DFT results

## CuGeAsTe [Pca21]
HSE06 results
magnetic moment: 0.00 μB/formula unit

## RuAg [P3m1]
r²SCAN results
magnetic moment: 0.36 μB/formula unit

## Er2OS2 [P21/c]
r²SCAN results
remark: 4f moments left out
magnetic moment: 0.00 μB/formula unit

## La14InSn [P4/mmm]
r²SCAN results
magnetic moment: 0.00 μB/formula unit

## Y6ThSe8 [Fm-3m]
r²SCAN results
magnetic moment: 0.00 μB/formula unit

## Pb(CO3)2 [P21/c]
r²SCAN results
magnetic moment: 0.00 μB/formula unit

## Cu3Nb2O8 [P-1]
HSE06 results
remark: not the ground state
magnetic moment: 3.00 μB/formula unit

## Al2TiS4 [C2]
r2SCAN+rVV10 results
magnetic moment: 0.00 μB/formula unit

## WMo2VSe8 [P-6m2]
r2SCAN+rVV10 results
remark: another spin order may be lower
magnetic moment: 0.98 μB/formula unit

## Sc4ZrNb3Al6 [P6mm]
r²SCAN results
magnetic moment: 0.00 μB/formula unit

## NiGa2 [Fm-3m]
r²SCAN results
magnetic moment: 0.00 μB/formula unit

## Fe4BN5 [I-4]
r²SCAN results
magnetic moment: 0.00 μB/formula unit